DFT results

crystal; space group; system; functional; result
Ti3Nb3Ir2; R32; -; DFT (r2SCAN); "intraband plasma frequency 3.50 eV; square root of the mean-square Fermi velocity 3.65 ×10⁵ m/s; interconnect figure of merit ρλ 15.5 ×10⁻¹⁶ Ω m²; smallest principal plasma frequency 3.43 eV; largest principal plasma frequency 3.63 eV; product of resistivity and electron mean free path along the most favourable axis 14.1 ×10⁻¹⁶ Ω m²"
Ta2MnB2; P4/mbm; (221) surface; r2SCAN+rVV10; electron work function 4.32 eV
BiPO4(10-10) with a BaAgSb(10-10) overlayer; -; -; r2SCAN+rVV10; shortest distance across the interface 2.47 Å
HgGa4P4Se; R3m; at 600 K; DFT (r2SCAN); "median mean free path of heat carriers 10 nm; median heat-carrier speed 2.3 km/s; median relaxation time of heat-carrying phonons 4.6 ps"